DFT results

Formula; Space group; Theory; Volume by a learned potential, on a structure that it relaxed and DFT didn't [Å³ per atom]; Formation energy by a learned potential, on a structure that it relaxed and DFT didn't [eV per atom]; Energy above rivals by a learned potential, on a structure that it relaxed and DFT didn't [meV per atom]
Nb5C4; I4/m; a learned potential, on a structure that the potential relaxed and DFT didn't; 12.12; -0.702; 23
tetragonal BaSr2GeN2; P4/mbm, no. 127; a learned potential, on a structure that the potential relaxed and DFT didn't; 22.93; -0.635; 70
Li2W7C5N4; P-6m2; a learned potential, on a structure that the potential relaxed and DFT didn't; 9.93; -0.357; 62
tetragonal WReSi4 (tungsten rhenium silicide); P4/mmm, no. 123; a learned potential, on a structure that the potential relaxed and DFT didn't; 13.21; -0.232; 92